DFT results

According to DFT-r2SCAN, tetragonal Cu₄Sn₂Sr in I4/mcm, No. 140 has an E_hull of 34 meV per atom, an atomisation energy per atom of 3.65 eV atom⁻¹, a density of states at the Fermi energy of 0.29 per eV per atom, a bare Sommerfeld coefficient of 4.83 mJ/(mol K²), a calculated density of 7.43 g/cm^3 and a spin-orbit-corrected formation energy per atom of -0.232 eV atom⁻¹. At the PBEsol+DMFT level, tetragonal Co₄Mo₂NbTa in P-4m2, No. 115 shows a Sommerfeld coefficient of 33.584 mJ/(mol K²). At the r2SCAN, harmonic, at constant volume level, orthorhombic Be₄PtRh in F222, No. 22 shows a harmonic heat capacity CV at 298 K (r2SCAN) of 117.6 J/(mol K). At the DFT-r2SCAN level, Zr2CoNiIr2Al2 in P-4m2 shows an E_hull of 16 meV per atom, an atomisation energy per atom of 6.08 eV atom⁻¹, a density of states at the Fermi energy of 0.43 per eV per atom, a bare Sommerfeld coefficient of 8.08 mJ/(mol K²), a calculated density of 10.13 g/cm^3 and a cohesion energy calculated with SO coupling of 5.85 eV atom⁻¹. According to a learned potential, harmonic, on a structure that the potential relaxed and DFT didn't, cubic AuCl₆NaSn₂ in Pa-3, No. 205 has a MLIP ratio of the top to the bottom of the first phonon gap (1 if gapless) of 1.09, a zero-point vibrational energy (ZPVE) from a machine-learning interatomic potential of 27.6 meV per atom and a MLIP vibrational entropy S_vib at 298 K of 416 J/(mol K). According to PBEsol+DMFT, orthorhombic Al₃CoHf₂ in Cmmm, No. 65 (on the lattice of Ti2CoAl3) has a Sommerfeld coefficient of 13.290 mJ/(mol K²). At the DFT-r2SCAN level, orthorhombic AlDy₂Ni₂ in Immm, No. 71 shows an E_hull of 0.0 meV per atom, a density of states at the Fermi energy of 0.56 per eV per atom, a bare Sommerfeld coefficient of 6.60 mJ/(mol K²) and a calculated density of 8.48 g/cm^3. At the DFT-r2SCAN level, orthorhombic Ni₂PdPt in Pmmm, No. 47 shows an E_hull of 27 meV per atom, an atomisation energy per atom of 4.83 eV atom⁻¹, a density of states at the Fermi energy of 1.20 per eV per atom, a bare Sommerfeld coefficient of 11.36 mJ/(mol K²), a calculated density of 13.36 g/cm^3 and a spin-orbit-corrected formation energy per atom of -0.051 eV atom⁻¹. At the DFT-r2SCAN level, Co₈₃P₁₇ glass (at.%) (remark: a learned potential made the glass) shows a phonon entropy at room temperature of 3.42 k_B per atom and a zero-point energy of 39.7 meV per atom. According to PBEsol+DMFT, cubic Rh₇Si in Fm-3m, No. 225 has a Sommerfeld coefficient of 22.360 mJ/(mol K²). According to DFT-r2SCAN, rhombohedral C₅N₃Zr₈ in R-3m, No. 166 has a phonon entropy at 50 K of 8 J/(mol K), a phonon entropy at 100 K of 54 J/(mol K), a phonon entropy at 200 K of 174 J/(mol K), a phonon entropy at 298 K of 283 J/(mol K), a phonon entropy at 600 K of 525 J/(mol K) and a phonon entropy at 1000 K of 720 J/(mol K). At the r2SCAN, harmonic level, Rb2AgAsS4 in P-1 shows a ratio of the frequencies just above and just below the lowest phonon gap in r2SCAN (1 for a gapless spectrum) of 1.21, a phonon zero-point energy computed with the r2SCAN functional of 29.7 meV per atom and a S_vib(298 K, r2SCAN) of 323.2 J/(mol K). At the r2SCAN+rVV10 level, orthorhombic Cu₂HgSe₂SiTe₂ in Fmm2, No. 42 shows a phonon entropy at 50 K of 61.6 J/(mol K), a phonon entropy at 100 K of 138.4 J/(mol K), a phonon entropy at 200 K of 250.4 J/(mol K), a phonon entropy at 298 K of 323.2 J/(mol K), a phonon entropy at 600 K of 458.4 J/(mol K) and a phonon entropy at 1000 K of 559.2 J/(mol K). According to DFT-r2SCAN, Sr2Pt3CuSb4 in P-4m2 has an E_hull of 35 meV per atom, an atomisation energy per atom of 4.25 eV atom⁻¹, a density of states at the Fermi energy of 0.36 per eV per atom, a bare Sommerfeld coefficient of 8.6 mJ/(mol K²), a calculated density of 9.38 g/cm^3 and a spin-orbit-corrected formation energy per atom of -0.757 eV atom⁻¹. According to DFT-PBEsol, monoclinic ordered Sc₀.₅Al₀.₅N in C2/m, No. 12 has a lowest zone-center optical phonon frequency (negative if imaginary) of 209.9 1/cm, a direction-averaged CLTE at room temperature of 5.989 ppm/K, a Gruneisen gamma at room temperature of 1.308, a heat capacity at room temperature under constant pressure of 35.12 J/(mol K) and a third-law entropy at 298.15 K of 26.82 J/(mol K). At the r2SCAN, harmonic, at constant volume level, tetragonal AgCu₂PS₄ in I-42m, No. 121 shows a harmonic heat capacity CV at 298 K (r2SCAN) of 177.6 J/(mol K). According to DFT-r2SCAN, hexagonal C₂TiY in P6₃/mmc, No. 194 has an E_hull of 68 meV per atom, an atomisation energy per atom of 6.66 eV atom⁻¹, a density of states at the Fermi energy of 0.33 per eV per atom, a bare Sommerfeld coefficient of 3.08 mJ/(mol K²) and a calculated density of 5.17 g/cm^3. According to DFT-r2SCAN, orthorhombic Co₂MnSn₃ in Cmmm, No. 65 has an E_hull of 83 meV per atom, an atomisation energy per atom of 3.75 eV atom⁻¹, a density of states at the Fermi energy of 0.32 per eV per atom, a bare Sommerfeld coefficient of 4.50 mJ/(mol K²), a calculated density of 8.19 g/cm^3 and a spin-orbit-corrected formation energy per atom of -0.004 eV atom⁻¹. According to PBEsol+DMFT at 600 K with a fixed double counting, tetragonal GeTi₃ in I-4, No. 82 has a magnetic-ion character at the poorer band edge in DMFT, set to 0 if gapless or if a wide band determines the gap of 0.00 % and an electronic heat capacity coefficient by DMFT of 14.24 mJ/(mol K²). At the DFT-r2SCAN level, Y2(SO4)3 in R-3c shows a phonon entropy at 50 K of 48 J/(mol K), a phonon entropy at 100 K of 124 J/(mol K), a phonon entropy at 200 K of 248 J/(mol K), a phonon entropy at 298 K of 347 J/(mol K), a phonon entropy at 600 K of 571 J/(mol K) and a phonon entropy at 1000 K of 765 J/(mol K). At the DFT-r2SCAN level, monoclinic C₅SSc₁₂ in C2/m, No. 12 shows an E_hull of 29 meV per atom, an atomisation energy per atom of 5.67 eV atom⁻¹, a density of states at the Fermi energy of 0.42 per eV per atom, a bare Sommerfeld coefficient of 17.6 mJ/(mol K²) and a calculated density of 3.19 g/cm^3. According to DFT-r2SCAN, triclinic CoFe₄Ni₇ in P-1, No. 2 has an E_hull of 82 meV per atom, an atomisation energy per atom of 4.72 eV atom⁻¹, a density of states at the Fermi energy of 0.61 per eV per atom, a bare Sommerfeld coefficient of 17.2 mJ/(mol K²) and a calculated density of 8.71 g/cm^3. According to DFT-r2SCAN, Cu7In3 with Ga on 2 of 12 In sites has a ΔV/V on formation from the elements of -9.45 %, a formation energy (E_form) of -0.0482 eV/atom and a signed distance to the convex hull of competing phases (negative if stable) of 0.0025 eV/atom. According to DFT-r2SCAN, orthorhombic Ge₂Pd₂PtRh in Pmc2₁, No. 26 has an E_hull of 20 meV per atom, an atomisation energy per atom of 5.01 eV atom⁻¹, a density of states at the Fermi energy of 0.24 per eV per atom, a bare Sommerfeld coefficient of 3.42 mJ/(mol K²), a calculated density of 12.2 g/cm^3 and a spin-orbit-corrected formation energy per atom of -0.481 eV atom⁻¹. According to r2SCAN+rVV10, amorphous Ge₁₇Te₆₃Se₂₀ (at.%) (remark: a learned potential made the glass) has a phonon entropy at room temperature of 5.71 k_B per atom and a zero-point energy of 20.7 meV per atom. At the r2SCAN+rVV10 level, triclinic AgBr₆Hg in P-1, No. 2 shows an E_hull of 110 meV per atom, an atomisation energy per atom of 1.81 eV atom⁻¹, a density of states at the Fermi energy of 0.30 per eV per atom, a bare Sommerfeld coefficient of 5.76 mJ/(mol K²), a calculated density of 5.17 g/cm^3 and a spin-orbit-corrected formation energy per atom of -0.209 eV atom⁻¹. At the PBEsol+DMFT level, tetragonal CoNi₅ in P4/mmm, No. 123 (+1% biaxial strain in the (001) plane) shows a Sommerfeld coefficient of 121.14 mJ/(mol K²). According to DFT-r2SCAN, cubic GeIn₄S₄ in Pa-3, No. 205 has a phonon entropy at 50 K of 45.9 J/(mol K), a phonon entropy at 100 K of 116.1 J/(mol K), a phonon entropy at 200 K of 230.4 J/(mol K), a phonon entropy at 298 K of 310.5 J/(mol K), a phonon entropy at 600 K of 460.8 J/(mol K) and a phonon entropy at 1000 K of 574.2 J/(mol K). At the r2SCAN+rVV10 level, Ba2Sn2S5 in C2/m shows an E_hull of 115 meV per atom, an atomisation energy per atom of 4.31 eV atom⁻¹, a density of states at the Fermi energy of 0.05 per eV per atom, a bare Sommerfeld coefficient of 0.99 mJ/(mol K²), a calculated density of 4.40 g/cm^3 and a spin-orbit-corrected formation energy per atom of -1.328 eV atom⁻¹. According to PBEsol+DMFT, rhombohedral NiPt₂Te₆ in R-3, No. 148 has a Sommerfeld coefficient of 13.941 mJ/(mol K²). According to PBEsol+DMFT, tetragonal AgCo₂Cu in I4/mmm, No. 139 has a Sommerfeld coefficient of 147.12 mJ/(mol K²). According to DFT-r2SCAN, monoclinic Pt₄Si₃Zn in Pm, No. 6 has an E_hull of 0.0 meV per atom, an atomisation energy per atom of 5.48 eV atom⁻¹, a density of states at the Fermi energy of 0.21 per eV per atom, a bare Sommerfeld coefficient of 3.92 mJ/(mol K²), a calculated density of 12.8 g/cm^3 and a spin-orbit-corrected formation energy per atom of -0.679 eV atom⁻¹.